Rb2TiWN4 (space group I-4) by PBEsol+DMFT → largest paramagnetic-state d-shell local moment at long times 0.000 Bohr magnetons, largest instantaneous d-shell moment m_inst 1.333 Bohr magnetons
Pb3MnCl8 (space group C222, orthorhombic) by r2SCAN+U+rVV10 → cell volume per atom 31.8 Å^3/atom
Sr2Pd5Sb2 (space group P4/mmm, tetragonal) by r2SCAN → shortest Pd–Sb distance 2.59 angstrom, shortest Sr–Pd distance 2.99 angstrom
Eu4Re6O19 (space group I23) by r2SCAN → cell volume per atom 12.8 Å^3/atom
BaSrCa2Zn (space group P4/mmm, tetragonal) by r2SCAN → slope of ln(magnetic moment) vs. ln(volume) 0.10, bulk modulus B 17.2 GPa
ZrPd5In4 (space group P4/mmm, tetragonal) by r2SCAN → ε2 at 3 eV excluding the intraband (Drude) term 10, ε2 at 5 eV excluding the intraband (Drude) term 9.8
Cs3Ce2NpTe6 (space group C2/m) by r2SCAN+rVV10 → calculated min. direct gap 0.98 eV
Cs4SnO4 (space group P21/c, monoclinic), neutral vacancy on the Cs sublattice, site 4e at 0.42 0.18 0.79, Cs-rich by r2SCAN+rVV10 → E_f (unrelaxed) 4.12 eV, total magnetic moment change ΔM 1 Bohr magnetons
EuSnI4 (space group P2/m, monoclinic) by r2SCAN+rVV10 → volume magnetization μ0M 0.32 T
ordered Sr0.5Ca0.5Sc2O4 (space group F-43m, cubic) by rigid-ion Morse (force field) → incompressibility 139 GPa
wurtzite-derived Zn3WN4 by r2SCAN → average linear coefficient of thermal expansion (CTE) at 100 K 1.5 ×10⁻⁶ K⁻¹, average linear coefficient of thermal expansion (CTE) at 200 K 3.9 ×10⁻⁶ K⁻¹, average linear coefficient of thermal expansion (CTE) at room temperature 5.3 ×10⁻⁶ K⁻¹, average linear coefficient of thermal expansion (CTE) at 400 K 6.1 ×10⁻⁶ K⁻¹, average linear coefficient of thermal expansion (CTE) at 500 K 6.5 ×10⁻⁶ K⁻¹, average linear coefficient of thermal expansion (CTE) at 700 K 6.9 ×10⁻⁶ K⁻¹
Ti6CrSn2 (space group P-62m, hexagonal) by r2SCAN → average Cr spin magnetic moment within the atomic sphere 2.07 Bohr magnetons
VO2 (space group Cc, monoclinic) by r2SCAN+U → mean Bader atomic volume of vanadium 7.1 Å^3, mean Bader atomic volume of oxygen 13.5 Å^3
Fr2RbTaTe4 (space group I-42m, tetragonal) by r2SCAN+rVV10 → E(VB) − E(VB−1) 0.00 eV
monoclinic Ba2MgSi2O7(110) slab, O termination above O and Si by r2SCAN → vertical relaxation of surface oxygen (negative towards the centre of the slab) -0.37 angstrom
MnNiAl12 (space group Amm2, orthorhombic) by r2SCAN → manganese 3d density of states at the Fermi energy per eV per manganese atom 0.75, nickel 3d density of states at the Fermi energy per eV per nickel atom 0.36, aluminum 3p density of states at the Fermi energy per eV per aluminum atom 0.19